Calculated properties

We ran PBEsol on YAlGe in I4₁md and found that its unit cell volume is 244.7 Å³ and its number of atoms in the cell is 12.
We ran PET-OMat-S (machine-learned potential) on Ag₂InGaSe₄ in I4̄ and found that its unit cell volume (16 atoms) is 437.9 Å³.
When Pd5AuCu2 in I4/mmm is calculated with EAM (force field), the cell volume V (Z = 2) is 229.9 Å³ and the volume per atom is 14.37 Å³.
When ScMoC₂ in P6₃/mmc is calculated with r2SCAN, the unit cell volume is 88.64 Å³ and the number of formula units Z is 2.
We ran r2SCAN+rVV10 on Tl₂PaNpSe₄ in P2/m and found that its unit cell volume is 235.5 Å³, its number of formula units Z is 1 and its volume per atom is 29.44 Å³.
When CaAlO₂ in P2₁/c is calculated with r2SCAN, the volume of the conventional unit cell (16 atoms) is 247.8 Å³.
We ran OFR2 on AuSiAs in R3m and found that its conventional cell volume (hexagonal axes, Z = 3) is 201.0 Å³ and its volume per atom is 22.33 Å³.
When RuNi₂Cu₂Al₅ in Amm2 is calculated with r2SCAN, the volume of the conventional unit cell (Z = 2) is 249.8 Å³.
When Pt₂Te in Fm3̄m is calculated with r2SCAN+rVV10, the volume of the conventional unit cell (Z = 4) is 239.8 Å³.
When CaPbHf₂O₆ in P4mm is calculated with PBEsol, the cell volume V (Z = 1) is 138.0 Å³.
When Ta₂W₂Al in I4/mmm is calculated with r2SCAN+rVV10, the unit cell volume (10 atoms) is 164.7 Å³.
When Hf₃VN in Pm3̄m is calculated with TM, the volume of the unit cell (5 atoms) is 83.36 Å³.
We ran PET-OMAD-S (machine-learned potential) on HgZnSSe in R3m and found that its conventional cell volume (hexagonal axes) is 570.4 Å³, its number of atoms in the cell is 24 and its volume per atom is 23.77 Å³.
When Na₅Fe₃O₈ in P4₃2₁2 is calculated with r2SCAN+U, the unit cell volume (Z = 4) is 688.6 Å³.
We ran MACE-MPA-0 (machine-learned potential) on KHCl₂ in C2/c (remark: doubtful: it relaxed to a cell whose proportions differ from the given one's by over 8%) and found that its unit cell volume (16 atoms) is 452.8 Å³.
We ran LDA on AlTe in Fm3̄m and found that its unit cell volume (8 atoms) is 189.7 Å³ and its volume per atom is 23.71 Å³.
We ran PBE on wurtzite MgTe and found that its unit cell volume (4 atoms) is 137.9 Å³.
When Li₇NdC₂ in P4/mmm is calculated with optB88-vdW, the unit-cell volume (10 atoms) is 197.3 Å³.
When SnCSi₆ in P4̄2m is calculated with RPBE, the unit cell volume is 154.6 Å³, the number of atoms in the cell is 8 and the volume per atom is 19.33 Å³.
We ran PET-MAD (a learned potential that was trained on r2SCAN), at its own relaxed structure and not DFT's on Pd2ZrGa in Fm-3m and found that its conventional cell volume (Z = 4) is 262.7 Å³ and its volume per atom is 16.42 Å³.
We ran r2SCAN on Al₂SiO₅ in C2/c and found that its volume of the conventional unit cell is 269.8 Å³, its number of atoms in the cell is 32 and its volume per atom is 8.430 Å³.
We ran r2SCAN on ZrTi₂GeO₈ in Pm and found that its unit cell volume is 206.2 Å³ and its number of formula units Z is 1.
We ran HISS+SOC on BaSr₂Cd₂O₅ in C2/m and found that its conventional cell volume is 317.0 Å³ and its number of formula units Z is 2.
When Cr8PdGe2Sb4 in I-42m is calculated with PBE, the unit cell volume is 471.6 Å³ and the number of formula units Z is 2.
We ran r2SCAN on Mn₂Co₈Ir₁₀B in P6₃/mmc and found that its unit cell volume (Z = 2) is 544.7 Å³.
We ran r2SCAN+rVV10 on NaScSnO₄ in Pmc2₁ and found that its unit cell volume is 330.1 Å³, its number of formula units Z is 4 and its volume per atom is 11.79 Å³.
When GaAlSb2 in I-42d is calculated with r2SCAN+rVV10, the unit cell volume is 461.1 Å³ and the number of formula units Z is 4.
We ran r2SCAN+rVV10 on Fr₂Te₅ in C2/m and found that its volume of the unit cell is 604.7 Å³ and its number of atoms in the cell is 14.
When Mn₃Fe₂OsPt₄ in P4/mmm is calculated with PBE, the conventional cell volume (Z = 1) is 141.3 Å³.
When InGa₆PN₃Sb₃ in Cm is calculated with r2SCAN, the volume of the unit cell is 533.8 Å³, the number of atoms in the cell is 28 and the volume per atom is 19.06 Å³.
When In₂Ga₃AlP₆ in P3m1 is calculated with GFN1-xTB (tight binding), the unit-cell volume is 280.1 Å³ and the number of atoms in the cell is 12.
We ran r2SCAN on TiTa2W in Fm-3m and found that its volume of the unit cell (Z = 4) is 273.8 Å³ and its volume per atom is 17.11 Å³.